{"formula": "Bi(TeO3)I", "sg": "P21/c", "xc": "DFT-HSE06", "calculated single-layer band gap [eV]": 3.52}
{"formula": "Ba2ZnCl6", "sg": "P21/c", "xc": "r²SCAN+SOC", "VB spin splitting [meV]": 0.00, "linear spin-splitting coefficient for holes [eV Å]": 0.00, "conduction band spin-splitting energy [meV]": 0.00, "coefficient α of the linear-in-k spin splitting in the conduction band [eV Å]": 0.00}
{"formula": "Y5Zr4Co4", "sg": "I4/m", "xc": "DFT-r2SCAN", "average spin moment ms per Co site including the moments it induces [μB]": 0.83}
{"formula": "CaLa2PdO6", "sg": "P21/c", "case": "electrons", "xc": "r²SCAN+SOC", "peak thermoelectric power factor per relaxation time at 300 K [×10¹⁰ W/(m K² s)]": 21, "peak thermoelectric power factor per relaxation time at 600 K [×10¹⁰ W/(m K² s)]": 34, "peak thermoelectric power factor per relaxation time at 900 K [×10¹⁰ W/(m K² s)]": 35}
{"formula": "orthorhombic YFeO3", "sg": "Pnma", "case": "(001) surface, 7.7 Å film", "xc": "DFT-r2SCAN", "remark": "doubtful", "surface electron affinity [eV]": 3.92}
{"formula": "Cs2PdBr4", "sg": "P4/mmm", "xc": "r²SCAN+rVV10", "energy above the convex hull [meV per atom]": 21, "cohesive energy per atom [eV/atom]": 3.07, "density [g cm⁻³]": 4.03}
{"formula": "CdTaSbO6", "sg": "P-31c", "xc": "DFT-HSE06", "calculated energy band gap [eV]": 4.27}
{"formula": "BaAgB3S6", "sg": "Cc", "xc": "DFT-r2SCAN", "elastic stiffness C44 [GPa]": 5.8, "elastic stiffness C55 [GPa]": 5.9, "elastic stiffness C66 [GPa]": 18.5, "elastic stiffness C15 [GPa]": 7.4, "elastic stiffness C25 [GPa]": 1.8, "elastic stiffness C35 [GPa]": -0.4}
{"formula": "C6N2Se2S2Cl2", "sg": "P21/c", "xc": "r²SCAN+rVV10 shifted to the HSE06 gap", "photon energy at which the direct absorption coefficient reaches 10 μm⁻¹ [eV]": 1.19, "ideal solar cell efficiency for a 0.5 μm thick absorber with direct absorption only [%]": 28.5}
{"formula": "cubic cesium tin tribromide", "xc": "r²SCAN+rVV10", "shear modulus of elasticity [GPa]": 10.8, "modulus of elasticity [GPa]": 28.0, "Poisson's ratio ν": 0.30, "density [g cm⁻³]": 4.24, "bulk modulus [GPa]": 23.7, "universal anisotropy factor AU": 2.8}
{"formula": "Sr3Sc2Li2O5Se2", "sg": "I4/mmm", "xc": "MACE-MPA-0 (machine-learned potential)", "lowest zone-center optical phonon frequency (negative if imaginary) [cm^-1]": -63.16}
{"formula": "BaLaAgS3", "sg": "Cmcm", "case": "+1.5% uniaxial strain along [001]", "xc": "MACE-MPA-0 (machine-learned potential)", "ΔE vs. the undeformed cell [meV per atom]": 1.181, "σ (uniaxial, tension positive) [GPa]": 0.938}
{"formula": "film of YB12 (110) on Ca2Nb2O7 (110)", "xc": "r²SCAN+rVV10 with HSE06 band edges", "remark": "this method failed a lab check: a barrier's change between two metals on one substrate", "n-type barrier height [eV]": 0.42, "p-type barrier height [eV]": 2.51}
{"formula": "BaCaPt10", "sg": "Pmmm", "xc": "DFT-r2SCAN", "ratio of absorption cross-section to particle volume for a small sphere suspended in water at wavelengths of 400 to 700 nm [μm²/μm³]": 15, "ratio of absorption cross-section to particle volume for a small sphere suspended in water at wavelengths of 700 to 1350 nm [μm²/μm³]": 4.1}
{"formula": "Ba3Mo2O9", "sg": "R-3c", "case": "at 300 K", "xc": "DFT-r2SCAN", "50% quantile of the κL-weighted phonon frequency distribution [cm^-1]": 41, "90% quantile of the κL-weighted phonon frequency distribution [cm^-1]": 193}
{"formula": "double perovskite lanthanum zinc titanate", "xc": "HSEsol", "magnetic moment per atom [μB per atom]": 0.00}
{"formula": "MgRuSb", "sg": "P4/nmm", "xc": "DFT-r2SCAN", "ρ × λ (worst axis) [×10⁻¹⁶ Ω m²]": 28.2}
{"formula": "NaMo2(PO4)3", "sg": "C2", "xc": "DFT-HSE06", "calculated Eg^dir [eV]": 1.91}
{"formula": "SrTl (100)/CuPN2 (110) junction, fit 3", "xc": "r²SCAN+rVV10", "remark": "this method failed a lab check: work of separation", "work of interfacial separation [J/m^2]": 2.39}
{"formula": "Fe2Pd2Al", "sg": "R-3m", "xc": "DFT-PBEsol", "lowest zone-center optical phonon frequency (negative if imaginary) [cm^-1]": 146.7}
{"formula": "Rh3Al", "sg": "I4/mmm", "xc": "DFT-r2SCAN", "mean atomic volume [Å3/atom]": 13.7}
{"formula": "Cs2RuF6", "sg": "I4/mmm", "xc": "DFT-r2SCAN", "formation energy [eV/atom]": -2.61}
{"formula": "Sr2LiCuP2", "sg": "Pmm2", "case": "1 + 1 superlattice", "xc": "DFT-HSE06", "calculated energy band gap [eV]": 0.57}
{"formula": "CsHg", "sg": "P-1", "xc": "DFT-r2SCAN", "elastic stiffness C44 [GPa]": 3.7, "elastic stiffness C55 [GPa]": 3.0, "elastic stiffness C66 [GPa]": 2.6, "elastic stiffness C14 [GPa]": -0.2, "elastic stiffness C15 [GPa]": 1.0, "elastic stiffness C16 [GPa]": 0.5}
{"formula": "Na6In2As3P", "sg": "Cm", "xc": "PET-OMat-S (machine-learned potential)", "formation energy [eV/atom]": -0.40}
{"formula": "WHBr6", "sg": "P-1", "xc": "r²SCAN+U+rVV10", "energy above the convex hull [meV per atom]": 23, "density [g cm⁻³]": 5.06}
{"formula": "YMgAlGe2", "sg": "P3m1", "xc": "DFT-r2SCAN", "real part ε1 of the complex permittivity for 633 nm light": 12, "imaginary relative permittivity (2nk) at 633 nm": 17}
{"formula": "La2TiVO6", "sg": "P21/c", "xc": "r²SCAN+U", "minimum Ti–O interatomic distance [Å]": 1.97, "minimum V–O interatomic distance [Å]": 2.09, "minimum La–O interatomic distance [Å]": 2.41}
{"formula": "C15H11IO4", "sg": "P-1", "xc": "DFT-HSE06", "calculated Eg^dir [eV]": 3.70, "calculated Eg^SOC [eV]": 3.59, "calculated Eg^dir (with SOC) [eV]": 3.62}
{"formula": "ordered PbSe0.2Te0.8", "sg": "C2/m", "case": "+3% biaxial strain in the (010) plane", "xc": "PET-OMat-S (machine-learned potential)", "mean atomic volume [Å3/atom]": 35.5}
{"formula": "Hf5ZrN5", "sg": "C2/m", "xc": "DFT-r2SCAN", "elastic stiffness C44 [GPa]": 128, "elastic stiffness C55 [GPa]": 149, "elastic stiffness C66 [GPa]": 126, "elastic stiffness C15 [GPa]": -3.4, "elastic stiffness C25 [GPa]": 2.3, "elastic stiffness C35 [GPa]": 6.7}
{"formula": "Rb2PtSe2", "sg": "Immm", "case": "at 300 K", "xc": "r²SCAN+rVV10", "third-order force as a percentage of the second-order force for classical thermal displacements": 21, "percentage share of four-phonon interactions in the scattering of heat-conducting phonons": 12, "100 × κC/(κP + κC)": 3}